Calculated properties

| Crystal | Space group | Functional | Result |
|---|---|---|---|
| C4H8N2O5 | Pnma | r2SCAN+rVV10 | electron effective mass along the a axis 2.5 mₑ; c-axis electron effective mass 3.0 mₑ; m_e*[010] 11 mₑ |
| CsBrF | I4/mmm | r2SCAN+rVV10 | m_n* parallel to the (001) plane 3.4 mₑ; c-axis electron effective mass 1.2 mₑ |
| strontium gallium arsenide SrGa2As2 | P2/m | r²SCAN | m_e*[010] 0.10 mₑ; m_e* at 23° from the (100) plane normal 0.14 mₑ; m_e* at 13° from [10−1] 0.37 mₑ |
| Tl2TiTe3O12 | C2 | r²SCAN | electron effective mass along a direction 20° from [100] 0.60 mₑ; electron effective mass perpendicular to that direction 0.70 mₑ |
| Rb3H3As2O8 | P1 | r²SCAN | electron m* at 10° relative to the c axis 0.49 mₑ; conduction-band effective mass 14° off the ac-plane normal 0.51 mₑ; electron effective mass along a direction 13° from [100] 0.53 mₑ |
| GaSiS3 | P-31m | r2SCAN+rVV10 | m_n* parallel to the (001) plane 0.59 mₑ; c-axis electron effective mass 0.78 mₑ |
| cesium rubidium gold fluoride CsRbAuF6 | Cm | r²SCAN | electron effective mass along the a axis 6.0 mₑ; m_e*[010] 10 mₑ |
| lithium copper cadmium fluoride LiCuCdF6 | P-31c | r²SCAN | m_n* parallel to the (001) plane 24 mₑ |
| C13H10N2O6 | P-1 | r2SCAN+rVV10 | electron effective mass along the a axis 3.0 mₑ; conduction-band effective mass 13° off the ac-plane normal 17 mₑ |
| GdCrS3 | Pnma | r²SCAN | m_e*[010] 0.40 mₑ; electron effective mass along the a axis 0.63 mₑ; c-axis electron effective mass 0.80 mₑ |
| barium beryllium zirconium chloride Ba3BeZr6Cl18 | R-3c | r2SCAN+rVV10 | m_n* parallel to the (001) plane 14 mₑ; c-axis electron effective mass 2.4 mₑ |
| Nb3Cl8 | P-3m1 | r2SCAN+rVV10 | m_n* parallel to the (001) plane 4.5 mₑ |
| C20H40CuN6O8 | P-1 | r2SCAN+rVV10 | electron effective mass m_e* (9° off the b-axis) 11 mₑ; m_e* at 9° from the (100) plane normal 34 mₑ |
| C28H34 | P-1 | r2SCAN+rVV10 | electron effective mass along a direction 8° from [100] 2.9 mₑ; conduction-band effective mass 10° off the ac-plane normal 14 mₑ |
| potassium gallium tin fluoride KGaSn2F8 | P-1 | r²SCAN | conduction-band effective mass 5° off the ac-plane normal 0.59 mₑ; electron effective mass along a direction 10° from [100] 0.92 mₑ; m_e* at 16° from [10−1] 2.4 mₑ |
| NaTlCe2Te4 | P2/m | r2SCAN+rVV10 | m_e*[010] 14 mₑ; electron effective mass along a direction 19° from [100] 19 mₑ; electron mass 19° off the ab-plane normal 47 mₑ |